Computed values

Within r2SCAN+U, RbUCl4 (C2/c) is found to have a net magnetization of 0.50 μB/atom.

4H-BaRhO3 was studied in r2SCAN meta-GGA, where its net magnetization equals 0.20 μB/atom.

rhombohedral GeTe was studied in r2SCAN+D4, where its net magnetization equals 0.00 μB/atom.

Within r2SCAN meta-GGA, PtPb2 (I4/mcm, #140) is found to have a net magnetization of 0.00 μB/atom.

Lu2CoNi3 (R-3m) was studied in r2SCAN meta-GGA, where its net magnetization equals 0.32 μB/atom.

CaSiTeO6 (P6_322, #182) was studied in r2SCAN meta-GGA, where its net magnetization equals 0.00 μB/atom.

Within r2SCAN meta-GGA, TiCo5Al4 (P4/mmm, #123) is found to have a net magnetization of 0.00 μB/atom.

A15 Mo3Si (Pm-3n) was studied in r2SCAN meta-GGA, where its net magnetization equals 0.00 μB/atom.

KMgAs (P4/nmm, #129) was studied in r2SCAN+rVV10, where its net magnetization equals 0.00 μB/atom.

Within r2SCAN meta-GGA, CsInTe2 (I-42d, #122) is found to have a net magnetization of 0.00 μB/atom.

Within r2SCAN meta-GGA, RbLi2I2Br (Imm2, #44) is found to have a net magnetization of 0.00 μB/atom.

Sr2Au3As (Imm2) was studied in r2SCAN meta-GGA, where its net magnetization equals 0.00 μB/atom.